{"compound": "rhombohedral CaSn2N2", "space_group": "R-3m, No. 166", "method": "hybrid DFT (HSE06)", "electronic contribution to the dielectric constant": 8.25, "optical refractive index": 2.87, "refractive index anisotropy (Δn)": 0.534, "reflectance in the transparent region below the gap": 0.234, "αe [Å³ per formula unit]": 15.4}
{"compound": "SnGeTe2", "space_group": "R-3m", "method": "r²SCAN+rVV10", "5s orbital population per Te atom (occupied states)": 1.8, "VBM-referenced center of mass of the occupied Te 5s partial DOS [eV]": -11.76, "5p orbital population per Te atom (occupied states)": 4.2, "VBM-referenced center of mass of the occupied Te 5p partial DOS [eV]": -3.34}
{"compound": "triclinic C30H26Co3O16", "space_group": "P-1, No. 2", "method": "r²SCAN+rVV10 shifted to the HSE06 gap", "long-wavelength refractive index": 1.73, "electronic contribution to the dielectric constant": 2.99, "refractive index at 589 nm": 1.78, "optical anisotropy Δn in the long-wavelength limit": 0.163, "589 nm birefringence": 0.180, "Abbe number Vd": 16}
{"compound": "monoclinic Sr2ZnSbAs", "space_group": "P21/m, No. 11", "method": "r²SCAN+rVV10", "second-order elastic constant C11 [GPa]": 53.2, "second-order elastic constant C12 [GPa]": 21.1, "second-order elastic constant C13 [GPa]": 22.7, "second-order elastic constant C22 [GPa]": 97.1, "second-order elastic constant C23 [GPa]": 22.6, "second-order elastic constant C33 [GPa]": 55.2}